Task: estimate the DFT-HSE06 result for ordered Zr0.5Ti2.5GaN in Amm2.
Answer: unit-cell volume (20 atoms) 280.1 Å³

Q: What does r2SCAN+U give for KMnH2BP2O9 in P21/c?
A: The cell volume is 745.0 Å³ and the number of atoms in the cell is 64.

Q: What does DFT-r2SCAN give for ordered PbSe0.5Te0.5 in Cm?
A: The cell volume is 770.3 Å³, the number of atoms in the cell is 24 and the volume per atom is 32.10 Å³.

Task: estimate the rev-vdW-DF2 result for ordered In0.25Ga0.75Te0.25Se0.5S0.25 in Pm.
Answer: cell volume V 430.2 Å³ and number of atoms in the cell 16